Calculated properties

PBEsol run on HfAl2F8 (space group C2/m), keeping the HfGa2F8 lattice finished: harmonic mean of the directional hole effective masses = 1.615 m₀, isotropic shear modulus μ (Hill approximation) = 28.69 GPa, aggregate Young's modulus Y (VRH) = 70.36 GPa, Poisson's ratio (Voigt–Reuss–Hill average) = 0.226, longitudinal sound speed in the polycrystalline material = 4.469 km/s
PET-MAD-S 1.6 (machine-learned potential) run on La4Zn3 (space group R-3) finished: second-order elastic constant C44 = 10.40 GPa, Poisson's ratio (Voigt–Reuss–Hill average) = 0.374, longitudinal sound speed in the polycrystalline material = 2.837 km/s, polycrystalline shear wave velocity = 1.273 km/s, θ_D from the mean sound velocity = 142.3 K
r2SCAN run on Ti3TaSn2 (space group Cmmm) finished: paramagnetic Curie temperature θ_p = 87 K
r2SCAN run on BaCa2MnPHF4 (space group P4/nmm) finished: stabilisation energy of spiral magnetic order with respect to the lowest-energy collinear order = 0.0 meV per magnetic atom, fraction of the spin-twist energy cost canceled by competing exchange interactions = 85 %, departure from collinearity between the closest mutually rotated neighbouring moments in the spiral = 0.00 deg, spin rotation per unit length along the spiral propagation direction = 0 ° per nm
r2SCAN+rVV10 run on C12H12Fe2O8S2 (space group P-1) finished: ΔE_hull = 284 meV/atom, cohesive energy E_c = 4.87 eV atom⁻¹, ρ = 1.85 g/cm³
HSE06 run on InGaZnO4 (space group P2/m), N-for-O substitution complexed with a vacant Zn site, atomically ordered alloy (remark: N_O–v_Zn(+2) can rearrange into a lower defect; the host may rearrange around N_O–v_Zn(+2); the host may rearrange around N_O–v_Zn(+1); N_O–v_Zn can rearrange into a lower defect) finished: (2+/+) double donor level above the valence band = 1.92 eV, (2+/+) double donor level below the conduction band = 1.06 eV
r2SCAN+rVV10 run on Cs3VO2S2 (space group Imm2) finished: computed min. direct gap = 2.72 eV
r2SCAN run on Zr2AgIn (space group I4/mmm) finished: ε″ (interband, 3 eV) = 13, ε″ (interband, 5 eV) = 8.0
r2SCAN with HSE06 band edges run on KScO2 (space group R-3m), N-for-O substitution finished: (3+/2+) triple donor level above the valence band = 0.41 eV, (3+/2+) triple donor level below the conduction band = 4.95 eV, (2+/+) double donor level above the valence band = 1.02 eV, (2+/+) double donor level below the conduction band = 4.35 eV, (+/0) donor level above the valence band = 1.31 eV, (+/0) donor level below the conduction band = 4.05 eV
LDA run on Y4PdCu2Zn, (11-20) slab, approximately 7 Å thick, {110} in cubic notation, with silver replacing the outermost copper finished: work function = 3.0 eV
r2SCAN run on CaP3 (space group P-1) finished: elastic shear modulus = 32.5 GPa, modulus of elasticity = 81.4 GPa, Poisson ratio = 0.25, ρ = 2.72 g/cm³, B = 53.5 GPa, Ranganathan–Ostoja-Starzewski anisotropy index = 2.9
PBEsol run on PbZn5S4Te2 (space group Cm) finished: wavenumber of the lowest-lying optical phonon at the Brillouin zone centre (negative if imaginary) = 27.23 cm⁻¹